DFT results

Crystal; Space group; Functional; Result
TiNbO₃; R3̄; r²SCAN; cell volume (hexagonal axes, Z = 6) 329.4 Å³
Ag₄Ge; P4/nbm; r2SCAN+SOC; "unit cell volume 181.7 Å³; number of formula units Z 2; volume per atom 18.17 Å³"
PtRhSe₄; P2/m; r2SCAN+rVV10; "unit cell volume (6 atoms) 119.4 Å³; volume per atom 19.90 Å³"
TaNbMo12; R-3; GGA-PBEsol; "unit cell volume (hexagonal axes) 655.3 Å³; number of formula units Z 3"
Hf10MnSb5; I422; GGA-PBE; "unit cell volume 675.5 Å³; number of formula units Z 2; volume per atom 21.11 Å³"
Sc2HfN2; Immm; HISS; cell volume (Z = 2) 137.9 Å³
TmSc(BO3)2; R-3; HSE; unit cell volume (hexagonal axes, Z = 3) 320.1 Å³
Cs₂NpBr₅Cl; I4mm; r2SCAN+U; "unit cell volume 688.9 Å³; number of formula units Z 2"